r²SCAN+rVV10 gives C12H8O3 [P-1, no. 2] a per-atom electron population of the occupied C(2p) states of 2.6, an occupied C 2p band center relative to the valence band maximum of -5.29 eV, a per-atom electron population of the occupied H(1s) states of 0.7, an occupied H 1s band center relative to the valence band maximum of -5.88 eV, a per-atom electron population of the occupied O(2p) states of 4.2 and an occupied O 2p band center relative to the valence band maximum of -4.98 eV. r²SCAN predicts that Ba2Pd2Au [Immm, no. 71] has a size of the Pd NMR quadrupolar coupling CQ of 234 MHz and a position of the highest-frequency peak in the palladium NQR spectrum of 67.6 MHz. r²SCAN with HSE06 band edges gives Ga on the In site in InGaO3 [R-3, no. 148] a zero-phonon energy for electron capture at a centre of charge +1 of 2.62 eV, a dFC (electron capture, initial charge state +1) of 1.28 eV, an avg. phonon energy (e⁻ capture at q = +1) of 48 meV, a Huang–Rhys factor (lower bound) for electron capture in the +1 charge state of 26.6, a configuration-coordinate crossing-point barrier for electron capture by the +1 charge state of 0.36 eV and a free-to-bound emission peak (radiative electron capture, initial q = +1) of 1.35 eV. HSE predicts that Ta9O21(PO4) [I-4, no. 82] has a calculated bandgap of 4.3 eV.